First-principles data

FeSeF₇ (Cmc2₁) was studied in r2SCAN+U, where its total spin moment equals 0.00 μB/formula unit.
HfPtMn (I4mm) was studied in DFT-r2SCAN, where its net magnetic moment per formula unit equals 0.00 μB.
Ca3Ag4 (R-3) was studied in DFT-PBEsol, where its total spin moment per formula unit equals 0.00 μB.
Fe₂SnSi₃ (I4mm) was studied in LAK (remark: another spin order may be lower), where its total magnetic moment equals 2.31 μB/formula unit.
AlZr₃Si₂Se₃ (P-4m2) was studied in DFT-r2SCAN, where its total magnetic moment equals 0.00 μB/formula unit.
Ti₂PdAl₃ (R-3m) was studied in HISS (remark: another spin order may be lower), where its total spin moment equals 2.83 μB per formula unit.
Within DFT-r2SCAN, CuGaSi2 (P-3m1) is found to have a net magnetic moment per formula unit of 0.00 μB.
Within DFT-r2SCAN, NbNiTl (F-43m) is found to have a net moment per formula unit of 0.00 μB.
YCl3 (P63/m) was studied in r2SCAN+rVV10, where its total magnetic moment per formula unit equals 0.00 μB.
Bi₂ZnO₆ (P4₂/mnm) was studied in DFT (LDA), where its magnetic moment equals 0.00 μB/formula unit.
HgPdSe₂ (C2/m) was studied in vdW-DF-cx, where its net magnetic moment equals 0.00 μB/formula unit.
Within r2SCAN+rVV10, Y₃N₂ (R-3m) is found to have a magnetic moment per formula unit of 0.17 μB.
Within DFT-r2SCAN, V2O5 (Cc) is found to have a total magnetic moment per formula unit of 0.00 μB.
RuSi₄P₄ (P1) was studied in DFT-r2SCAN, where its total spin moment equals 0.00 μB per formula unit.
RbMnP (P4/nmm) was studied in DFT-PBE, where its magnetic moment equals 0.00 μB/formula unit.
Li₈CoO₆ (P6₃cm) was studied in DFT-PBEsol, where its net magnetic moment equals 5.00 μB/formula unit.
Within r2SCANh, In14CrGe6S28 (P1) (remark: the magnetic order is undecided) is found to have a total spin moment per formula unit of 4.00 μB.
Within DFT-HSE06, Ag2S (P212121) is found to have a net moment per formula unit of 0.00 μB.
BiAlTeO6 (P312) was studied in DFT-r2SCAN, where its total spin moment equals 0.00 μB per formula unit.
V₃CoB₄ (Pmm2) was studied in DFT-r2SCAN, where its net moment equals 0.00 μB/formula unit.
Pb₂As (P-3m1) was studied in r2SCAN+rVV10, where its net moment equals 0.00 μB per formula unit.
Within r2SCAN+rVV10, NaCrTi₂O₆ (C2/m) (remark: the magnetic order is undecided) is found to have a net moment of 3.0 μB/formula unit.
Ba₂TlO (Cmme) was studied in DFT-PBE, where its net moment equals 0.00 μB/formula unit.
Within r2SCAN+rVV10, RbInMo₂O₈ (P-3) is found to have a net moment of 0.00 μB per formula unit.